r²SCAN gives Au2MnAl (P4/mmm) an interband contribution to ε$_{2}$ at 0.5 eV of 37, an interband contribution to ε$_{2}$ at 0.75 eV of 28, an interband contribution to ε$_{2}$ at 1 eV of 26, an interband contribution to ε$_{2}$ at 1.25 eV of 29, an interband contribution to ε$_{2}$ at 1.5 eV of 34 and an interband contribution to ε$_{2}$ at 2 eV of 24.

r2SCAN+U shifted to the HSE06 gap gives MoO$_{6}$ScW (P$\bar{3}$1c, #163) a refractive index n (λ → ∞) of 2.46, a high-frequency dielectric constant of 6.07, a refractive index n (λ = 589 nm) of 2.83, a zero-frequency electronic birefringence Δn(0) of 0.091, a Δn(589 nm) of 0.027 and an absorption threshold for vertical transitions at α = 1 μm⁻¹ of 2.23 eV.

r²SCAN predicts that La2NiAu (Pmc21) has a modulus of rigidity (G) of 13.9 GPa, a Young's modulus E of 39.1 GPa, a ν of 0.40, a ρ of 8.74 g/cm^3, an inverse volume compressibility of 67.0 GPa and an elastic anisotropy index Aᵁ of 0.29.

r²SCAN gives AlNiPtSc (F$\bar{4}$3m, #216) a net magnetic moment μ of 0.00 μB per atom.